DFT results

Ru2Ir [C2/m, monoclinic] / r2SCAN / spectral reflectance R(λ) at 450 nm 73 % / spectral reflectance R(λ) at 550 nm 69 % / spectral reflectance R(λ) at 633 nm 65 % / spectral reflectance R(λ) at 650 nm 64 %
tetragonal CuI / r2SCAN+rVV10 / formation energy from the elements -0.17 eV/atom [measured: CuI (F-43m): formation enthalpy = -67.8 kJ/mol (298.15 K)]
Th2S5 [Pbcn, orthorhombic], P-on-S substitution, Wyckoff position 8d at (0.1, 0.4, 0.15) / DD-RSH-CAM / (0/-1) charge transition level above the VBM 0.60 eV / (0/-1) charge transition level below the CBM 2.21 eV
LiPdCrO4 [P4_122, tetragonal] / r2SCAN+U / compression modulus 130 GPa
BaMgMnS3 [Cmcm, orthorhombic], temp. 300 K / r2SCAN / upper cut-off frequency enclosing 50% of the integrated spectral thermal conductivity κ(ω) for 100 nm grains 72 cm^-1 / upper cut-off frequency enclosing 90% of the integrated spectral thermal conductivity κ(ω) for 100 nm grains 196 cm^-1
BaAg3AuCd [P-6m2, hexagonal], spin-orbit: if heavy / Ziman's formula (on r2SCAN's electron-phonon coupling, with PBEsol's spin-orbit correction) / r2SCAN phonon-limited temperature coefficient of resistivity α at room temperature with any correction for spin-orbit coupling 0.339 % per K
UPt2Ge2 [P4/nmm, tetragonal] / PET-OMat-S (machine-learned potential) / formation energy from the elements -0.54 eV/atom
SnGeS3 [C2/m] / HSE06 / calculated band gap 2.38 eV [measured: SnGeS3 (monoclinic): band gap = 2.23 eV]
Ba2AgAsSe [P6_3/mmc, hexagonal] / HSE06 / calculated minimum direct band gap 1.15 eV / bandgap calculated with spin–orbit coupling (SOC) 1.04 eV / theoretical density 5.69 g cm⁻³ / signed distance to the hull of all other phases (positive above) 2 meV/atom
BaNi(SeO4)2 [R-3, rhombohedral], temp. 300 K / r2SCAN+U / lattice thermal conductivity (κ_l) along [100] 3.1 W/mK / b-axis lattice thermal conductivity 3.1 W/mK / lattice thermal conductivity κ_l in the c direction 1.9 W/mK
layered perovskite Sr2Nb2O7 [Cmc2_1, orthorhombic], -1% axial strain in the [100] direction / HSE06 / calculated band gap 4.24 eV [measured: unstrained Sr2Nb2O7 (layered perovskite, Cmc21): band gap = 3.9 eV]
Ba2SrSn2O7 [I4/mmm] / r2SCAN / Pugh's ratio B/G 1.84 / longitudinal acoustic velocity 5.80 km/s / shear sound velocity 3.26 km/s / average sound speed v_avg 3.63 km/s / Debye temp. 437 K / minimum lattice contribution to the thermal conductivity 1.1 W/mK
AgIn5S8 [P-42m, tetragonal] / r2SCAN+rVV10 / average Bader volume of Ag 22.2 Å^3 / average Bader volume of In 18.9 Å^3 / average Bader volume of S 29.4 Å^3
BaYCuTe3 [Cmcm, orthorhombic], Zr-on-Y substitution / r2SCAN+rVV10 with HSE06 band edges (remark: further charges may be stable) / number of unpaired electrons (q = +1) 0.00 / number of unpaired electrons (q = 0) 1
C11H10CdN2O5 [P-1] / r2SCAN+rVV10 / electron effective mass for density of states calculations 6.7 m_e / effective density of states in the conduction band at room temperature 4.3e+20 cm⁻³ / energy difference between the first and second conduction bands 0.10 eV / valence-band hole effective mass 11 m_e / density-of-states mass m_d* for holes 9.0 m_e / valence-band effective DOS at room temperature 6.8e+20 cm⁻³
Y2CrO6 [C2/c, monoclinic], p-type transport / r2SCAN+SOC / thermopower at room temperature for a doping level of 1e+18 cm⁻³ 763 μV/K / thermopower at room temperature for a doping level of 1e+19 cm⁻³ 565 μV/K / thermopower at room temperature for a doping level of 1e+20 cm⁻³ 368 μV/K / thermopower at room temperature for a doping level of 1e+21 cm⁻³ 181 μV/K
ordered AlSb0.5As0.5(100) slab [P-4m2, tetragonal], terminated by AlAs over AlSb, from the bulk band edges / r2SCAN+rVV10 / surface ionisation energy 5.09 eV
NiU2O6 [P321] / r2SCAN+U / electron effective mass 17.00 m_e
NaSbTe2 [R-3m, rhombohedral] / r2SCAN+rVV10 / lowest antisite pair formation energy 0.34 eV
HoAlO3 perovskite / HSE06 / electronic dielectric constant 3.70 / refractive index n 1.92 / birefringence δ 0.029 / reflectivity below the band gap 0.100 / electronic polarisability 5.69 Å³ per formula unit
ordered Cs1.5Na0.5HgF4 [P-3m1, trigonal] / r2SCAN / volume 20.9 Å³/atom
CaCu [Pm-3m, cubic] / PBEsol / electron MFP at room temperature 7.481 nm
C20H14N2O8 [P-1, triclinic], vacant N site / r2SCAN+rVV10 with HSE06 band edges (remark: further charges may be stable) / number of unpaired electrons (q = 0) 1
SrAu4GaAl8 [P4mm] / r2SCAN / electronic DOS at the Fermi energy 0.30 per eV per atom
SrPtGe2Si [I4mm, tetragonal] / PBEsol / lowest optical-branch frequency at the BZ center (negative for an imaginary mode) 104.4 cm^-1 / e-ph resistivity at room temperature (I ∥ ab) 16.39 μΩ·cm / 300 K lattice-scattering resistivity along c 22.48 μΩ·cm / dimensionless electron–phonon coupling λ_el-ph 0.416 / electron MFP at room temperature 9.413 nm
NbTiSe4 [Cmmm, orthorhombic] / LDA / formation energy from the elements -0.86 eV/atom
P63/mmc Tb(0001) on Imma Zn2SnO4(101) [spinel (111)] / r2SCAN+rVV10 with HSE06 band edges (remark: this method failed a lab check: a barrier's change between two metals on one substrate; 4f levels left out) / n-SBH -0.456 eV / p-SBH 3.27 eV
YBSe3 [P21/c] / r2SCAN / B–Se nearest-neighbor distance 1.94 angstrom / Y–Se nearest-neighbor distance 2.88 angstrom
Ca2Pd12As7 [P-3] / r2SCAN / ħω_p 2.67 eV / rms band velocity at the Fermi level 2.90 ×10⁵ m/s / λ × ρ_0 21.3 ×10⁻¹⁶ Ω m² / minimum unscreened plasma frequency 2.36 eV / largest principal plasma frequency 3.20 eV / product of bulk resistivity and mean free path (ρ_0λ) along the optimal axis 15.9 ×10⁻¹⁶ Ω m²
MgHg2Hf3Ti3Ag3 [Cmm2, orthorhombic], +1% axial strain in the [010] direction / HSE06 / average DOS within approximately ±0.4 eV of the Fermi level 0.349 states/eV per atom
ZrTi2Ni3PdAs4 [Pm, monoclinic] / r2SCAN / modulus of elasticity in shear 64.7 GPa / Young modulus 169 GPa / Poisson coefficient 0.30 / theoretical density 7.42 g cm⁻³ / incompressibility K 143 GPa / A^U 0.10
K3HgNi2F9 [P-3m1, trigonal] / r2SCAN+U / electron effective mass for density of states calculations 0.72 m_e / effective density of states in the conduction band at room temperature 1.5e+19 cm⁻³ / spacing of the two lowest conduction bands in the spin channel of the CBM 1.90 eV / valence-band hole effective mass 4.6 m_e / density-of-states mass m_d* for holes 9.7 m_e / valence-band effective DOS at room temperature 7.6e+20 cm⁻³